r2SCAN+rVV10 run on Tl4Ce3NpS8 (R-3m) finished: Tl 6s electron count per atom (filled states) = 1.9, centre of gravity of the occupied Tl 6s states with respect to the top of the valence band = -5.32 eV, Tl 6p electron count per atom (filled states) = 0.9, Ce 5d electron count per atom (filled states) = 1.7, Ce 4f electron count per atom (filled states) = 1.2, centre of gravity of the occupied Ce 4f states with respect to the top of the valence band = -0.30 eV
r2SCAN+U run on SrNiIrO6 (P312) finished: Ni 3d electron count per atom (filled states) = 7.9, centre of gravity of the occupied Ni 3d states with respect to the top of the valence band = -4.21 eV, Ir 5d electron count per atom (filled states) = 6.0, centre of gravity of the occupied Ir 5d states with respect to the top of the valence band = -4.91 eV, O 2p electron count per atom (filled states) = 4.9, centre of gravity of the occupied O 2p states with respect to the top of the valence band = -3.24 eV
DFT-r2SCAN run on Y3Pt2AuIn3 (P-62m) finished: In 5s electron count per atom (filled states) = 1.2, centre of gravity of the occupied In 5s states with respect to the Fermi energy = -5.93 eV, In 5p electron count per atom (filled states) = 2.3, centre of gravity of the occupied In 5p states with respect to the Fermi energy = -2.65 eV
r2SCAN+rVV10 run on K2CaCl6 (C2/m, no. 12) finished: K 3p electron count per atom (filled states) = 6.0, centre of gravity of the occupied K 3p states with respect to the top of the valence band = -11.21 eV, Cl 3p electron count per atom (filled states) = 5.5, centre of gravity of the occupied Cl 3p states with respect to the top of the valence band = -1.24 eV
DFT-r2SCAN run on SrPt2O4 (I41/a) finished: Pt 5d electron count per atom (filled states) = 8.0, centre of gravity of the occupied Pt 5d states with respect to the Fermi energy = -3.32 eV, O 2p electron count per atom (filled states) = 5.0, centre of gravity of the occupied O 2p states with respect to the Fermi energy = -3.88 eV
DFT-r2SCAN run on YPd5Sn (P4/mmm) finished: Sn 5p electron count per atom (filled states) = 2.6, centre of gravity of the occupied Sn 5p states with respect to the Fermi energy = -3.44 eV
DFT-r2SCAN run on EuPb3 (Pm-3m, no. 221) finished: Eu 5d electron count per atom (filled states) = 1.8, centre of gravity of the occupied Eu 5d states with respect to the Fermi energy = -3.31 eV, Eu 4f electron count per atom (filled states) = 6.9, centre of gravity of the occupied Eu 4f states with respect to the Fermi energy = -0.65 eV, Pb 6s electron count per atom (filled states) = 1.6, centre of gravity of the occupied Pb 6s states with respect to the Fermi energy = -8.54 eV
r2SCAN+rVV10 run on Ba2Cu2HfSe5 (C2/m) finished: Ba 5p electron count per atom (filled states) = 6.0, centre of gravity of the occupied Ba 5p states with respect to the top of the valence band = -13.30 eV, Cu 3d electron count per atom (filled states) = 9.7, centre of gravity of the occupied Cu 3d states with respect to the top of the valence band = -2.30 eV, Hf 5d electron count per atom (filled states) = 2.7, Se 4p electron count per atom (filled states) = 5.0
DFT-r2SCAN run on SrCl2F8 (I422, no. 97) finished: Cl 3p electron count per atom (filled states) = 3.4, centre of gravity of the occupied Cl 3p states with respect to the top of the valence band = -4.37 eV, F 2p electron count per atom (filled states) = 5.4, centre of gravity of the occupied F 2p states with respect to the top of the valence band = -2.62 eV
DFT-r2SCAN run on CsLaMo2O8 (P-3m1) finished: Cs 5p electron count per atom (filled states) = 6.0, centre of gravity of the occupied Cs 5p states with respect to the top of the valence band = -5.38 eV, La 5d electron count per atom (filled states) = 1.0, centre of gravity of the occupied La 5d states with respect to the top of the valence band = -2.20 eV, La 4f electron count per atom (filled states) = 0.2, centre of gravity of the occupied La 4f states with respect to the top of the valence band = -1.24 eV
r2SCAN+rVV10 run on C12H8Br2N2O2 (P2_1/c, no. 14) finished: C 2p electron count per atom (filled states) = 2.8, centre of gravity of the occupied C 2p states with respect to the top of the valence band = -5.37 eV, H 1s electron count per atom (filled states) = 0.7, centre of gravity of the occupied H 1s states with respect to the top of the valence band = -6.47 eV, O 2p electron count per atom (filled states) = 4.5, centre of gravity of the occupied O 2p states with respect to the top of the valence band = -3.56 eV
DFT-r2SCAN run on Nb4GaC3 (P6_3/mmc, no. 194) finished: Nb 4d electron count per atom (filled states) = 4.0, centre of gravity of the occupied Nb 4d states with respect to the Fermi energy = -3.99 eV, Ga 4s electron count per atom (filled states) = 1.1, centre of gravity of the occupied Ga 4s states with respect to the Fermi energy = -6.66 eV, Ga 4p electron count per atom (filled states) = 2.1, centre of gravity of the occupied Ga 4p states with respect to the Fermi energy = -3.19 eV
r2SCAN+rVV10 run on Cs2RbTl2Br7 (I4/mmm, no. 139) finished: Cs 5p electron count per atom (filled states) = 6.0, centre of gravity of the occupied Cs 5p states with respect to the Fermi energy = -8.25 eV, Rb 4p electron count per atom (filled states) = 6.0, centre of gravity of the occupied Rb 4p states with respect to the Fermi energy = -11.18 eV, Tl 6s electron count per atom (filled states) = 1.5, centre of gravity of the occupied Tl 6s states with respect to the Fermi energy = -5.35 eV
DFT-r2SCAN run on LaAl3O6 (C2/c) finished: La 5d electron count per atom (filled states) = 1.1, centre of gravity of the occupied La 5d states with respect to the top of the valence band = -2.34 eV, La 4f electron count per atom (filled states) = 0.2, centre of gravity of the occupied La 4f states with respect to the top of the valence band = -1.61 eV, Al 3p electron count per atom (filled states) = 0.7, centre of gravity of the occupied Al 3p states with respect to the top of the valence band = -3.03 eV
DFT-r2SCAN run on Ca4Pd (Ibam, no. 72) finished: Pd 4d electron count per atom (filled states) = 9.7, centre of gravity of the occupied Pd 4d states with respect to the Fermi energy = -3.11 eV
DFT-r2SCAN run on Zr6Fe2Pd (Immm) finished: Zr 4d electron count per atom (filled states) = 3.1, centre of gravity of the occupied Zr 4d states with respect to the Fermi energy = -1.83 eV, Fe 3d electron count per atom (filled states) = 6.9, centre of gravity of the occupied Fe 3d states with respect to the Fermi energy = -2.05 eV, Pd 4d electron count per atom (filled states) = 9.2, centre of gravity of the occupied Pd 4d states with respect to the Fermi energy = -3.79 eV
DFT-r2SCAN run on La2RuAgC (P4/mmm, no. 123) finished: Ag 4d electron count per atom (filled states) = 9.8, centre of gravity of the occupied Ag 4d states with respect to the Fermi energy = -4.95 eV, C 2p electron count per atom (filled states) = 3.2, centre of gravity of the occupied C 2p states with respect to the Fermi energy = -2.95 eV
DFT-r2SCAN run on YCuZn (Pnma, no. 62) finished: Y 4d electron count per atom (filled states) = 2.4, centre of gravity of the occupied Y 4d states with respect to the Fermi energy = -2.08 eV, Cu 3d electron count per atom (filled states) = 9.7, centre of gravity of the occupied Cu 3d states with respect to the Fermi energy = -3.23 eV, Zn 3d electron count per atom (filled states) = 9.9, centre of gravity of the occupied Zn 3d states with respect to the Fermi energy = -7.31 eV
DFT-r2SCAN run on CaLaNi4Ge2 (P-6m2, no. 187) finished: La 5d electron count per atom (filled states) = 2.1, centre of gravity of the occupied La 5d states with respect to the Fermi energy = -2.49 eV, La 4f electron count per atom (filled states) = 0.2, centre of gravity of the occupied La 4f states with respect to the Fermi energy = -1.78 eV, Ni 3d electron count per atom (filled states) = 8.9, centre of gravity of the occupied Ni 3d states with respect to the Fermi energy = -1.96 eV
DFT-r2SCAN run on MgGa2Al6 (C2/m, no. 12) finished: Ga 4s electron count per atom (filled states) = 1.2, centre of gravity of the occupied Ga 4s states with respect to the Fermi energy = -5.79 eV, Ga 4p electron count per atom (filled states) = 2.2, centre of gravity of the occupied Ga 4p states with respect to the Fermi energy = -4.04 eV, Al 3p electron count per atom (filled states) = 2.1, centre of gravity of the occupied Al 3p states with respect to the Fermi energy = -4.46 eV
DFT-r2SCAN run on Eu3TiO6 (Cmc2_1, no. 36) finished: Eu 5d electron count per atom (filled states) = 1.1, centre of gravity of the occupied Eu 5d states with respect to the Fermi energy = -4.09 eV, Eu 4f electron count per atom (filled states) = 6.4, centre of gravity of the occupied Eu 4f states with respect to the Fermi energy = -0.93 eV, Ti 3d electron count per atom (filled states) = 2.1, centre of gravity of the occupied Ti 3d states with respect to the Fermi energy = -4.77 eV
r2SCAN+U+rVV10 run on KCdFe2Br8 (C2/m, no. 12) finished: K 3p electron count per atom (filled states) = 6.0, centre of gravity of the occupied K 3p states with respect to the Fermi energy = -13.06 eV, Cd 4d electron count per atom (filled states) = 10, centre of gravity of the occupied Cd 4d states with respect to the Fermi energy = -8.23 eV, Fe 3d electron count per atom (filled states) = 6.1, centre of gravity of the occupied Fe 3d states with respect to the Fermi energy = -5.29 eV
DFT-r2SCAN run on LaPt4Si12 (Im-3, no. 204) finished: La 5d electron count per atom (filled states) = 2.2, centre of gravity of the occupied La 5d states with respect to the Fermi energy = -3.07 eV, La 4f electron count per atom (filled states) = 0.2, centre of gravity of the occupied La 4f states with respect to the Fermi energy = -1.49 eV, Pt 5d electron count per atom (filled states) = 8.9, centre of gravity of the occupied Pt 5d states with respect to the Fermi energy = -4.27 eV
DFT-r2SCAN run on La2Co3RhAs4 (P-4m2) finished: La 5d electron count per atom (filled states) = 2.3, La 4f electron count per atom (filled states) = 0.2, centre of gravity of the occupied La 4f states with respect to the Fermi energy = -1.87 eV, Co 3d electron count per atom (filled states) = 7.9, centre of gravity of the occupied Co 3d states with respect to the Fermi energy = -1.72 eV, Rh 4d electron count per atom (filled states) = 8.4
DFT-r2SCAN run on Sc4Pt3In (P4/mmm) finished: Sc 3d electron count per atom (filled states) = 1.8, centre of gravity of the occupied Sc 3d states with respect to the Fermi energy = -2.67 eV, Pt 5d electron count per atom (filled states) = 9.0, centre of gravity of the occupied Pt 5d states with respect to the Fermi energy = -3.71 eV, In 5s electron count per atom (filled states) = 1.3, centre of gravity of the occupied In 5s states with respect to the Fermi energy = -6.27 eV
DFT-r2SCAN run on MnCu5Sn2 (P4/mmm) finished: Sn 5p electron count per atom (filled states) = 3.5, centre of gravity of the occupied Sn 5p states with respect to the Fermi energy = -4.12 eV
DFT-r2SCAN run on Sc2RuCu (P4/mmm, no. 123) finished: Sc 3d electron count per atom (filled states) = 1.9, centre of gravity of the occupied Sc 3d states with respect to the Fermi energy = -2.06 eV, Ru 4d electron count per atom (filled states) = 7.6, centre of gravity of the occupied Ru 4d states with respect to the Fermi energy = -2.12 eV, Cu 3d electron count per atom (filled states) = 9.7, centre of gravity of the occupied Cu 3d states with respect to the Fermi energy = -3.34 eV
DFT-r2SCAN run on TaCu (Pmmn, no. 59) finished: Ta 5d electron count per atom (filled states) = 4.1, centre of gravity of the occupied Ta 5d states with respect to the Fermi energy = -2.49 eV, Cu 3d electron count per atom (filled states) = 9.6, centre of gravity of the occupied Cu 3d states with respect to the Fermi energy = -3.66 eV
DFT-r2SCAN run on Zn2Ga6Sn (C2/m, no. 12) finished: Zn 3d electron count per atom (filled states) = 9.9, centre of gravity of the occupied Zn 3d states with respect to the Fermi energy = -7.85 eV, Ga 4s electron count per atom (filled states) = 1.2, centre of gravity of the occupied Ga 4s states with respect to the Fermi energy = -6.09 eV, Ga 4p electron count per atom (filled states) = 2.2, centre of gravity of the occupied Ga 4p states with respect to the Fermi energy = -3.93 eV
DFT-r2SCAN run on Ca2YRh4Sb3 (P-4m2, no. 115) finished: Y 4d electron count per atom (filled states) = 2.2, centre of gravity of the occupied Y 4d states with respect to the Fermi energy = -2.69 eV, Rh 4d electron count per atom (filled states) = 8.6, centre of gravity of the occupied Rh 4d states with respect to the Fermi energy = -2.51 eV, Sb 5s electron count per atom (filled states) = 1.5, centre of gravity of the occupied Sb 5s states with respect to the Fermi energy = -10.28 eV
DFT-r2SCAN run on LaRhZnSi2 (I-4m2, no. 119) finished: La 5d electron count per atom (filled states) = 2.4, centre of gravity of the occupied La 5d states with respect to the Fermi energy = -2.67 eV, La 4f electron count per atom (filled states) = 0.2, centre of gravity of the occupied La 4f states with respect to the Fermi energy = -1.95 eV, Rh 4d electron count per atom (filled states) = 8.5, centre of gravity of the occupied Rh 4d states with respect to the Fermi energy = -2.55 eV
DFT-r2SCAN run on LaScIn2 (Fm-3m, no. 225) finished: In 5s electron count per atom (filled states) = 1.2, centre of gravity of the occupied In 5s states with respect to the Fermi energy = -5.58 eV, In 5p electron count per atom (filled states) = 2.1, centre of gravity of the occupied In 5p states with respect to the Fermi energy = -1.96 eV